First-principles data

Calculations on Rb2USi4O12 in P-1 with DFT-r2SCAN yield a mean Rb on-site force constant of 27 N/m, a mean U on-site force constant of 758 N/m, a mean Si on-site force constant of 766 N/m and a mean O on-site force constant of 332 N/m. With DFT-r2SCAN, we obtain for tetragonal Ga₂GeSe in I4̄2d, No. 122 a mean Ga on-site force constant of 130 N/m, a mean Ge on-site force constant of 185 N/m and a mean Se on-site force constant of 111 N/m. With r2SCAN+rVV10, we obtain for monoclinic In₃AsTe₃ in Cm, No. 8 a mean In on-site force constant of 117 N/m, a mean As on-site force constant of 144 N/m and a mean Te on-site force constant of 94 N/m. With DFT-r2SCAN, we obtain for rhombohedral Cu₃Mg₂SbO₆ in R3̄c, No. 167 a mean Cu on-site force constant of 171 N/m, a mean Mg on-site force constant of 173 N/m, a mean Sb on-site force constant of 587 N/m and a mean O on-site force constant of 247 N/m. With r2SCAN+U, we obtain for tetragonal MnGaTaO₆ in P4₂nm, No. 102 a mean Mn on-site force constant of 438 N/m, a mean Ga on-site force constant of 243 N/m, a mean Ta on-site force constant of 432 N/m and a mean O on-site force constant of 243 N/m. With r2SCAN+rVV10, we obtain for WMo3Te2Se2S4 in P3m1 a mean W on-site force constant of 376 N/m, a mean Mo on-site force constant of 335 N/m, a mean Te on-site force constant of 186 N/m, a mean Se on-site force constant of 193 N/m and a mean S on-site force constant of 196 N/m. With DFT-r2SCAN, we obtain for Ba2As6O11 in P1 a mean Ba on-site force constant of 80 N/m, a mean As on-site force constant of 389 N/m and a mean O on-site force constant of 214 N/m. Calculations on triclinic C₈H₈N₂Na₂O₁₄U in P1̄, No. 2 with r2SCAN+U yield a mean Na on-site force constant of 49 N/m, a mean U on-site force constant of 756 N/m, a mean C on-site force constant of 806 N/m, a mean O on-site force constant of 443 N/m, a mean N on-site force constant of 644 N/m and a mean H on-site force constant of 279 N/m. With DFT-r2SCAN, we obtain for rhombohedral ordered Ga₀.₅Al₀.₅O in R3̄m, No. 166 a mean Ga on-site force constant of 103 N/m, a mean Al on-site force constant of 354 N/m and a mean O on-site force constant of 270 N/m. With DFT-r2SCAN, we obtain for rhombohedral CaLaNS in R3m, No. 160 a mean Ca on-site force constant of 92 N/m, a mean La on-site force constant of 160 N/m, a mean N on-site force constant of 93 N/m and a mean S on-site force constant of 102 N/m. With DFT-r2SCAN, we obtain for morinite (NaCa₂Al₂(PO₄)₂(OH)F₄·2H₂O) a mean Na on-site force constant of 69 N/m, a mean Ca on-site force constant of 128 N/m, a mean Al on-site force constant of 363 N/m, a mean H on-site force constant of 232 N/m, a mean P on-site force constant of 1029 N/m and a mean O on-site force constant of 393 N/m. Calculations on orthorhombic Sr₄SbNTe in Cmcm, No. 63 with r2SCAN+rVV10 yield a mean Sr on-site force constant of 74 N/m, a mean Sb on-site force constant of 65 N/m, a mean N on-site force constant of 101 N/m and a mean Te on-site force constant of 55 N/m.